GaHf3N (130) surface (space group Cmcm, orthorhombic), outermost layer Ga, subsurface Hf
functional: r2SCAN meta-GGA
change in distance of the outermost Ga atoms from the slab midplane on relaxation: 0.10 angstrom

Au7Cu2 (10-10) surface (space group P-62m, hexagonal), 6.7 Å film
functional: r2SCAN meta-GGA
DOS within ~0.2 eV of E_F: 0.272 states/eV per atom

monoclinic HfO2, defect pair of substitutional sulfur on the oxygen site and substitutional silicon on the hafnium site
functional: HSE06 hybrid DFT
remark: the host may rearrange around S_O–Si_Hf(+8); S_O–Si_Hf(+8) may not be converged; a level of S_O–Si_Hf may be missing
metastable trap level E_t − E_v (8+/7+): 1.83 eV
metastable trap depth E_c − E_t (8+/7+): 3.86 eV

Au5CuZn4 (space group P4/mmm, tetragonal)
functional: r2SCAN meta-GGA
Re ε_r at 633 nm wavelength: -14
ε_2 at 633 nm: 6.6

Cu2O4Zn (100) surface (space group Fd-3m, cubic), outermost layer 2 O, subsurface 2 Cu and, on the other side, outermost layer Zn, subsurface 2 O
functional: r2SCAN meta-GGA
average surface energy of the two slab faces: 1.27 J m⁻²
mean tensile surface stress τ (in-plane average): 1.2 N/m

Ag2Cl8NpPb (space group P-1, triclinic)
functional: r2SCAN+rVV10 shifted to the HSE06 gap
n_∞: 1.96
electronic dielectric constant: 3.86
n at 589 nm: 2.04
long-wavelength refractive-index anisotropy: 0.139
birefringence at 589 nm: 0.201
direct absorption onset at α = 1 μm⁻¹: 2.48 eV

Mg3Nb2O8 (20-1) surface (space group C2/m, monoclinic), outermost layer O, subsurface Nb, from the bulk band edges
functional: r2SCAN meta-GGA
E_vac − E_CBM: 4.28 eV

CuO4Tm2 (space group Cmce, orthorhombic)
functional: r2SCAN+U
cell volume per atom: 12.0 Å³ per atom

Ni6In2N (space group Fm-3m)
functional: HSE06 hybrid DFT
lowest zone-centre optic mode frequency (negative when imaginary): 95.89 1/cm

SnN2 (space group Pa-3), at 300 K
functional: r2SCAN meta-GGA
cubic anharmonicity of the forces at classical thermal amplitudes as a percentage of the harmonic term: 12
four-phonon scattering as a percentage of all scattering of heat-carrying phonons: 2
percentage contribution of tunneling to thermal conductivity: 0.00

TiC (001) covered by V (110)
functional: r2SCAN+rVV10
separation work: 4.43 J m⁻²
work of adhesion (capped at twice the metal surface energy): 4.43 J m⁻²
contact angle: 59.0 deg
equilibrium interface separation d_eq: 1.75 angstrom

F4MoO (space group P21/c, monoclinic)
functional: r2SCAN+rVV10
C11: 39.3 GPa
C12: 11.7 GPa
C13: 12.0 GPa
C22: 24.9 GPa
C23: 10.3 GPa
C33: 26.4 GPa

YSc2N (space group R-3m)
functional: r2SCAN meta-GGA
Re ε_r at 633 nm wavelength: -3.4
ε_2 at 633 nm: 11

In2La2Si (space group Cmcm, orthorhombic)
functional: r2SCAN meta-GGA
ω_p: 2.80 eV
Fermi velocity v_F (rms): 4.54 ×10⁵ m/s
interconnect figure of merit ρλ: 30.1 ×10⁻¹⁶ Ω m²
min. plasma freq.: 1.80 eV
maximum plasma energy ħω_p: 3.89 eV
resistivity–mean free path product along the best axis: 15.8 ×10⁻¹⁶ Ω m²

CCo4Fe2Zn2 (space group I4/mmm, tetragonal)
functional: r2SCAN meta-GGA
λ at the reflectance dip: 420 nm
dip reflectance: 44 %

Pt4SrTl (space group F-43m, cubic)
functional: r2SCAN meta-GGA
λ at the reflectance dip: 500 nm
dip reflectance: 54 %

Ca2P3Rh7Sc (space group I-4m2, tetragonal)
functional: r2SCAN meta-GGA
intensity reflection coefficient at 450 nm: 51 %
intensity reflection coefficient at 550 nm: 55 %
intensity reflection coefficient at 633 nm: 60 %
intensity reflection coefficient at 650 nm: 61 %

matlockite-type BaHCl (001) covered by cubic RbH (100)
functional: r2SCAN+rVV10
ideal work of separation (W_sep): 0.32 J m⁻²
minimum interfacial distance: 3.09 angstrom
dipole-induced potential shift at the interface: -1.51 eV

Y2PtAl3 (space group R-3m)
functional: DFT (PBEsol)
incompressibility: 105 GPa

N5Ta3 (space group Cmcm, orthorhombic)
functional: r2SCAN meta-GGA
thermal expansion contribution to the band gap temperature coefficient at 300 K: -0.04 meV/K
ΔE_g from zero-point lattice expansion: -8 meV
ΔE_g(300 K) from thermal expansion (incl. zero-point): -16 meV

BiGe3La2Pd4 (space group P-4m2, tetragonal)
functional: r2SCAN meta-GGA
ω_p: 4.37 eV
Fermi velocity v_F (rms): 5.31 ×10⁵ m/s
interconnect figure of merit ρλ: 14.3 ×10⁻¹⁶ Ω m²
min. plasma freq.: 3.03 eV
maximum plasma energy ħω_p: 4.90 eV
resistivity–mean free path product along the best axis: 11.7 ×10⁻¹⁶ Ω m²

CoFe2NNi (space group P4/mmm, tetragonal)
functional: r2SCAN meta-GGA
density of states at the Fermi level: 0.53 per eV per atom

Se3Sr (space group Pc, monoclinic)
functional: r2SCAN+rVV10
minimum Se–Se interatomic distance: 2.38 angstrom
d_NN(Sr–Se): 3.11 angstrom

Cs3Ho2S6Y (space group C2/m, monoclinic)
functional: r2SCAN+rVV10
conduction-band effective mass along a: 0.44 m0
electron effective mass m_e* along the b direction: 0.44 m0
electron effective mass perpendicular to the ab plane: 0.56 m0

Mo6S8Tm (space group R-3, rhombohedral)
functional: r2SCAN meta-GGA
interband imaginary permittivity ε″ at 0.5 eV: 7.9
interband imaginary permittivity ε″ at 0.75 eV: 3.2
interband imaginary permittivity ε″ at 1 eV: 2.0
interband imaginary permittivity ε″ at 1.25 eV: 1.7
interband imaginary permittivity ε″ at 1.5 eV: 4.1
interband imaginary permittivity ε″ at 2 eV: 15

Ba3Cl2O5Tb2 (space group I4/mmm, tetragonal), substitutional lutetium on the terbium site, 1 in 4
functional: DFT (PBEsol)
net spin magnetisation per cell: 18 μ_B

orthorhombic PdS2 (001) covered by hexagonal Re (0001)
functional: r2SCAN+rVV10
remark: this method failed a lab check: work of separation
ideal work of separation (W_sep): 2.20 J m⁻²

K3CeBi2S6 (space group C2/m)
functional: r2SCAN+rVV10
magnitude of m_s(Ce) with SOC: 0.99 μ_B
net μ_spin (SOC): 0.99 μB per formula unit

B9CaN (space group R-3m, rhombohedral)
functional: r2SCAN meta-GGA
C11: 487 GPa
C12: 105 GPa
C13: 76.1 GPa
C33: 428 GPa
C44: 170 GPa
C14: -46.3 GPa

B2LaPt8Sr (space group P6/mmm, hexagonal)
functional: r2SCAN meta-GGA
hyperbolic bandwidth: 0.00 eV
mean imaginary dielectric constant ε₂ due to interband transitions at wavelengths of 800 to 2500 nm: 37

C12H25NO5 (space group P1, triclinic)
functional: r2SCAN+rVV10
hole effective mass at 8° from the b axis: 1.5 m0
valence-band hole effective mass at an angle of 8° to the reciprocal axis a*: 5.8 m0

C2Cs2O6Zn (space group R-3m, rhombohedral)
functional: r2SCAN+rVV10
energy above the convex hull: 75 meV/atom
cohesive energy: 4.97 eV atom⁻¹
calculated density: 4.59 g/cc